Computed values

r²SCAN+rVV10 predicts that Ge<sub>2</sub>SeS (P2<sub>1</sub>/m, no. 11) has a net moment of 0.00 μB per formula unit.

r²SCAN predicts that OsHfGe (P-62m, no. 189) has a net moment of 0.00 μB per formula unit.

GGA-PBEsol predicts that Cu<sub>7</sub>VGe<sub>2</sub> (I4/mmm, no. 139) (remark: another spin order may be lower) has a net moment of 2.74 μB per formula unit.

MS-PBEl predicts that VTe<sub>2</sub> (P6<sub>3</sub>mc, no. 186) (remark: another spin order may be lower) has a net moment of 1.36 μB per formula unit.

r²SCAN predicts that VGaF<sub>4</sub> (C2/m, no. 12) (remark: the magnetic order is undecided) has a net moment of 3.0 μB per formula unit.

r²SCAN predicts that SnRuCoMg (F-43m, no. 216) has a net moment of 0.00 μB per formula unit.

r²SCAN predicts that Co<sub>21</sub>W<sub>2</sub>B<sub>6</sub> (Fm-3m, no. 225) has a net moment of 24.61 μB per formula unit.

r²SCAN predicts that europium iron arsenide (EuFe2As2) (I4/mmm) (remark: other calculations of this phase find no net moment) has a net moment of 11.27 μB per formula unit.

HSE12s gives RuMnP (P-62m, no. 189) (remark: not the ground state) a net moment of 4.27 μB per formula unit.

r²SCAN predicts that VNb<sub>32</sub>Ba<sub>3</sub>O<sub>56</sub> (P1, no. 1) (remark: the magnetic order is undecided) has a net moment of 3.00 μB per formula unit.

r²SCAN predicts that Ga3O3(BO3) (P63/m) has a net moment of 0.00 μB per formula unit.

r²SCAN+rVV10 predicts that MoO<sub>3</sub> (I23, no. 197) has a net moment of 0.00 μB per formula unit.

r²SCAN+rVV10 predicts that Ac<sub>2</sub>BaTe<sub>4</sub> (I-42d, no. 122) has a net moment of 0.00 μB per formula unit.

r²SCAN+U predicts that WMg<sub>3</sub>O<sub>6</sub> (R3, no. 146) has a net moment of 0.00 μB per formula unit.

r²SCAN+rVV10 predicts that Mn<sub>2</sub>As (P4/nmm, no. 129) (remark: the magnetic order is undecided) has a net moment of 0.98 μB per formula unit.

r²SCAN predicts that W<sub>8</sub>Sc<sub>3</sub>N<sub>16</sub> (R-3m, no. 166) has a net moment of 0.00 μB per formula unit.

r²SCAN predicts that AlNbB<sub>4</sub> (P6/mmm, no. 191) has a net moment of 0.00 μB per formula unit.

r²SCAN gives NiLi<sub>2</sub>GeO<sub>4</sub> (P4<sub>1</sub>22, no. 91) a net moment of 0.00 μB per formula unit.

r²SCAN+rVV10 predicts that Cd<sub>5</sub>TeSe<sub>4</sub> (I-4m2, no. 119) has a net moment of 0.00 μB per formula unit.

r²SCAN+rVV10 gives Y<sub>2</sub>CaOTe<sub>3</sub> (Imm2, no. 44) a net moment of 0.00 μB per formula unit.

HSE predicts that ZnMn<sub>2</sub>O<sub>6</sub> (P-31m, no. 162) has a net moment of 4.00 μB per formula unit.

HSE predicts that Y<sub>2</sub>TeSe<sub>2</sub> (Immm, no. 71) has a net moment of 0.00 μB per formula unit.

r²SCAN+rVV10 gives CuPt<sub>5</sub>Co<sub>4</sub> (P4/mmm, no. 123) (remark: another spin order may be lower) a net moment of 10.01 μB per formula unit.

HSE gives Ga<sub>2</sub>MnO<sub>4</sub> (Fd-3m, no. 227) a net moment of 0.00 μB per formula unit.

r²SCAN gives Ni<sub>3</sub>MoAs<sub>3</sub> (Pbam, no. 55) a net moment of 0.00 μB per formula unit.

r²SCAN predicts that Al<sub>2</sub>YGdO<sub>6</sub> (Pmn2<sub>1</sub>, no. 31) (remark: the magnetic order is undecided) has a net moment of 7.0 μB per formula unit.

GGA-PBEsol predicts that Ni<sub>4</sub>CaSrF<sub>12</sub> (C2/m, no. 12) (remark: another spin order may be lower) has a net moment of 8.00 μB per formula unit.

r²SCAN+rVV10 gives SnBe<sub>4</sub>SrO<sub>7</sub> (F-43m, no. 216) a net moment of 0.00 μB per formula unit.

r²SCAN gives Zn<sub>2</sub>Ni<sub>9</sub>Hf (P4/mmm, no. 123) a net moment of 2.85 μB per formula unit.

vdW-DF3-opt2 predicts that LiNH<sub>3</sub>I (Cmc2<sub>1</sub>, no. 36) has a net moment of 0.00 μB per formula unit.

r²SCAN+SOC gives L12 GaFe<sub>3</sub> (Pm-3m, no. 221) a net moment of 7.17 μB per formula unit.

r²SCAN predicts that AlPtFeMn (F-43m, no. 216) (remark: doubtful: the run may have ended in a false, metastable or unconverged electronic or spin state) has a net moment of 5.91 μB per formula unit.